With revTPSS, we obtain for Cr2 K3 P3 S12 (space group P21/c) (remark: it relaxed far from the starting structure) a magnetic moment of 6.0 μB/formula unit.
Calculations on O5 Pd2 S1 (space group I-42d) with r2SCAN+rVV10 yield a net moment per formula unit of 0.00 μB.
With r2SCAN+U, we obtain for Mn3MoO6 (space group R-3m) a net magnetic moment per formula unit of 0.00 μB.
Calculations on Al3 Co4 Si1 (space group P4/mmm) with r²SCAN yield a magnetic moment of 1.59 μB/formula unit.
Calculations on Bi2 Co1 Fe1 O8 (space group Cmmm) with HSE06 (remark: doubtful: the run may have ended in a false, metastable or unconverged electronic or spin state; another spin order may be lower) yield a net moment per formula unit of 4.92 μB.
With r²SCAN, we obtain for Ce4 Sb3 (space group I-43d) (remark: the magnetic order is undecided) a net magnetic moment per formula unit of 6.96 μB.
With r²SCAN, we obtain for Co1 P1 Zr1 (space group Pnma) a magnetic moment of 0.00 μB/formula unit.
Calculations on Ca1 Cu3 O12 Rh4 (space group Im-3) with r²SCAN yield a magnetic moment per formula unit of 1.0 μB.
With r2SCAN+U, we obtain for hexagonal LuFeO3 (space group P63cm) a net moment of 0.00 μB/formula unit.
Calculations on SrRu2Te5 (space group Pmn21) with r²SCAN (remark: the magnetic order is undecided) yield a magnetic moment of 0.70 μB per formula unit.
Calculations on Ge2 I6 Pb1 (space group R-3) with r2SCAN+rVV10 yield a total magnetic moment of 0.00 μB/formula unit.
With r2SCAN+U, we obtain for Mo1 O6 V2 (space group P42/mnm) a total magnetic moment of 4.00 μB per formula unit.
With AM05+SOC, we obtain for Fe5 Pd3 Pt2 (space group P2/m) (remark: another spin order may be lower) a magnetic moment of 16.04 μB per formula unit.
Calculations on Ag2 H3 Li3 (space group I4/mmm) with vdW-DF3-opt2 yield a total spin moment per formula unit of 0.00 μB.
Calculations on LiFeRh4Al6 (space group P4/mmm) with PBEsol yield a total spin moment of 0.00 μB per formula unit.
With r²SCAN, we obtain for Co1 Cu6 Ni1 (space group P-6m2) (remark: another spin order may be lower) a total spin moment per formula unit of 1.96 μB.
Calculations on Au1 Ga5 O36 Sc18 (space group P-3) with HSE06 yield a magnetic moment of 2.00 μB/formula unit.
Calculations on Se7 Sn4 Sr3 (space group C2) with r²SCAN yield a magnetic moment per formula unit of 0.00 μB.
With r2SCAN+U, we obtain for Fe2MoO6 (space group R3m) a magnetic moment of 0.00 μB per formula unit.
Calculations on Cu6 La1 O24 Ti8 (space group Pm-3) with r²SCAN (remark: the magnetic order is undecided) yield a net moment of 1.00 μB per formula unit.
With r²SCAN, we obtain for MnP-type PdSi (space group Pnma) a net moment of 0.00 μB per formula unit.
Calculations on Cd4 Te5 Zn1 (space group I-4) with HSE06 yield a magnetic moment of 0.00 μB/formula unit.
Calculations on Ni2In-type MnNiGe with PBE (remark: other calculations of this phase find no net moment) yield a magnetic moment of 2.96 μB/formula unit.
With r2SCAN+U, we obtain for Cu1 O6 Pt3 (space group Cmmm) (remark: the magnetic order is undecided) a total spin moment of 0.87 μB per formula unit.
Calculations on LaIrGe2 (space group Cmcm) with r²SCAN yield a total spin moment per formula unit of 0.00 μB.
With r2SCAN+rVV10, we obtain for Bi16 Ge16 Ru1 Te47 (space group P1) (remark: the magnetic order is undecided) a total magnetic moment of 1.12 μB per formula unit.
Calculations on Ge9 N10 O3 (space group P63) with r²SCAN yield a net moment of 0.00 μB/formula unit.
Calculations on Fe1 Mn3 Zn4 (space group P4/mmm) with PBEsol (remark: another spin order may be lower) yield a net moment per formula unit of 10.39 μB.
Calculations on Ba2CrSbO6 (space group Fm-3m) with r²SCAN (remark: other calculations of this phase find no net moment) yield a total magnetic moment of 3.0 μB per formula unit.
Calculations on Ba1 Fe1 O3 (space group Pnnm) with r2SCAN+U yield a total spin moment of 0.00 μB per formula unit.
Calculations on Sc2NiGaSi5 (space group Amm2) with r²SCAN yield a total magnetic moment of 0.00 μB/formula unit.
With PBEsol, we obtain for Ba3 Ni2 O6 (space group I4/mmm) (remark: other calculations of this phase find no net moment) a magnetic moment of 1.73 μB/formula unit.